DFT results

B6 Ba3 O16 Si2 (P-1, #2), free carriers (electrons); r2SCAN+SOC; peak thermoelectric power factor per relaxation time at 300 K: 3.1 ×10¹⁰ W/(m K² s); peak thermoelectric power factor per relaxation time at 600 K: 7.2 ×10¹⁰ W/(m K² s); peak thermoelectric power factor per relaxation time at 900 K: 11 ×10¹⁰ W/(m K² s)
Heusler YPd2In; HISS; mean atomic volume: 19 Å³ per atom
O8 P2 W1 (C2/m, #12), Ta_W center; r2SCAN+rVV10 with HSE06 band edges; zero-phonon transition energy for electron capture by the q = 0 defect: 2.33 eV
Mg2NbN3 (Cmcm); r2SCAN; mean atomic volume: 10 Å³ per atom
B2 Mn1 O6 Sr2 (C2/m, #12); r2SCAN+U; shear modulus of elasticity: 48.9 GPa; E: 127 GPa; lateral contraction ratio ν: 0.30; density ρ: 4.44 g/cc; bulk modulus (K): 103 GPa; A^U: 1.3
Ge2 Ti8 V1 (C2/m, #12); r2SCAN; average volume of titanium atoms by Bader partitioning: 14.3 Å³; average volume of vanadium atoms by Bader partitioning: 20.3 Å³; average volume of germanium atoms by Bader partitioning: 24.3 Å³
YbTaO4 (P2/c); r2SCAN; stiffness matrix element C11: 338 GPa; stiffness matrix element C12: 90.0 GPa; stiffness matrix element C13: 124 GPa; stiffness matrix element C22: 184 GPa; stiffness matrix element C23: 94.4 GPa; stiffness matrix element C33: 335 GPa
Mo1 O4 Sr2 (Pbca, #61), (010) surface, terminated by O over Sr, from the bulk band edges; HSE06; conduction band minimum below the vacuum level: 1.0 eV
Co7 Fe9 (Pm-3m, #221), (110) surface; r2SCAN; surface energy σ: 2.7 J m⁻²
orthorhombic VIr, -0.5% [100] uniaxial strain; revTPSS; average electron speed at the Fermi level: 2.860 10⁵ m/s
Cu1 La2 Ni4 Sn3 (P-4m2, #115); r2SCAN; mean atomic volume: 19 Å³ per atom
Ag15Sn2P15N32 (I-4), (110) surface; r2SCAN (remark: may be polar); surface energy σ: 1.5 J m⁻²